Computed values

When Ca₂Sn₄SeS₅ (Cmmm) is calculated with DFT-PBEsol (remark: doubtful: the cell and its end members may not have kept one structure), the energy of mixing from CaSn2S3 and CaSn2Se3 in the I4/mmm structure is 12.27 meV/atom. When In₂GeTe₄ (I4̄) is calculated with hybrid DFT (HSE06), the calculated band gap is 1.06 eV.